First-principles data

HSE06 with spin–orbit coupling predicts that p-type carriers in CuBO<sub>2</sub> in I-42d (remark: The holes are so heavy that they may hop rather than move in bands, which the calculation assumes) has a thermopower S with 1e+18 carriers/cm³ at 600 K of 893 μV/K, a thermopower S with 1e+19 carriers/cm³ at 600 K of 694 μV/K, a thermopower S with 1e+20 carriers/cm³ at 600 K of 496 μV/K and a thermopower S with 1e+21 carriers/cm³ at 600 K of 298 μV/K.
HSE06 with spin–orbit coupling gives p-type carriers in Ba<sub>2</sub>Ca<sub>2</sub>Sb<sub>2</sub>S in I4/mmm a thermopower S with 1e+18 carriers/cm³ at 600 K of 530 μV/K, a thermopower S with 1e+19 carriers/cm³ at 600 K of 336 μV/K, a thermopower S with 1e+20 carriers/cm³ at 600 K of 163 μV/K and a thermopower S with 1e+21 carriers/cm³ at 600 K of 40 μV/K.